Calculated properties

zinc germanium nitride [No. 160] by DFT-PBEsol -> cell volume V (hexagonal axes) 138.3 Å³, number of atoms in the cell 12
GeO8SiSn2 [No. 82] by rigid-ion Morse (force field) -> unit-cell volume 251.8 Å³, number of formula units Z 2, volume per atom 10.49 Å³
D03 Fe3Ge by DFT-r2SCAN -> unit cell volume 190.1 Å³, number of atoms in the cell 16
NbRu2Ta [No. 123] by PET-OMAD-S (machine-learned potential) -> unit-cell volume 62.23 Å³, number of formula units Z 1
CFe2LaSi2Y [No. 8] by HISS -> unit cell volume 224.8 Å³, number of atoms in the cell 14
SSc2Te2 [No. 166] by vdW-DF2 -> volume of the unit cell (hexagonal axes, 15 atoms) 435.1 Å³, volume per atom 29.01 Å³
Al4NiRb2Si2 [No. 139] by r2SCAN+rVV10 -> unit cell volume 395.6 Å³, number of atoms in the cell 18
ordered PtCd0.5Zn0.5 [No. 123] by DFT-r2SCAN -> cell volume (4 atoms) 62.20 Å³
CuNiSc [No. 74] by PET-OMat-S (machine-learned potential) -> cell volume V 172.2 Å³, number of formula units Z 4, volume per atom 14.35 Å³
RhMnSe4 [C2/m] by rev-vdW-DF2 -> unit cell volume 235.5 Å³, number of atoms in the cell 12, volume per atom 19.63 Å³
sodium hexafluoroantimonate [No. 225] by DFT-r2SCAN -> unit-cell volume 575.0 Å³, number of formula units Z 4
Bi8Ge6O25 [No. 1] by HSEsol -> unit-cell volume 586.2 Å³, number of atoms in the cell 39